Task: estimate the r2SCAN meta-GGA result for the EuMo6S8 (010) surface (P-1, triclinic) (terminated by a half-occupied layer of Eu, with S beneath).
Answer: surface energy γ 0.59 J/m2

Task: estimate the r2SCAN+rVV10 result for Tl2HgBe2Cl6 (P-1, triclinic).
Answer: average QTAIM charge of Tl 0.77 e, average QTAIM charge of Hg 0.05 e, average QTAIM charge of Be 1.72 e and average QTAIM charge of Cl -0.84 e

Task: estimate the r2SCAN meta-GGA result for NdCo2In (Pmma, orthorhombic).
Answer: net magnetisation without the 4f contribution 3.67 μB per formula unit, magnetization excluding 4f moments 0.55 T and Fermi-level spin polarization in percent (4f moments excluded) -16

Q: What does GGA-PBEsol give for Ti2CrH2 (I4/mmm, tetragonal)?
A: The lowest Γ-point phonon frequency excluding acoustic modes (imaginary reported as negative) is 193.3 cm^-1.

Task: estimate the r2SCAN with spin–orbit coupling result for C6H8Cl2N2Pd (P2/c, monoclinic).
Answer: r2SCAN-calculated gap including spin-orbit effects 1.55 eV

Q: What does HSEsol give for chalcopyrite CuAlTe2?
A: The average volume per atom is 26.8 Å^3/atom.

Task: estimate the HSE06 hybrid DFT result for EuAu3(CN)6·3H2O (P6_3/mcm, hexagonal).
Answer: calculated band gap 0.20 eV

Task: estimate the HSE06 hybrid DFT result for interstitial oxygen in CaSe2O5 (Pbca, orthorhombic).
Answer: ε(+1/0) − Ev 1.05 eV, Ec − ε(+1/0) 3.85 eV, ε(0/-1) − Ev 1.71 eV, Ec − ε(0/-1) 3.19 eV, ε(-1/-2) − Ev 2.03 eV and Ec − ε(-1/-2) 2.87 eV